Calculated properties

With r2SCAN+rVV10, we obtain for cubic CsFeO2 (remark: not the ground state) a formation energy of -1.7 eV per atom.
Calculations on monoclinic C12H8CuN4O2 in P2_1 with r2SCAN+rVV10 yield a bulk modulus of 18 GPa.
With r2SCAN+rVV10, we obtain for tetragonal DyAgTe2 in P-42_1m a hole mass (in the ab plane) of 0.50 m_e and a hole mass (along c) of 0.36 m_e.
Calculations on tetragonal V4Cr3Rh in P4/mmm with r²SCAN yield a wavelength (dip in reflectance) of 570 nm and a reflectance (dip in reflectance) of 56 %.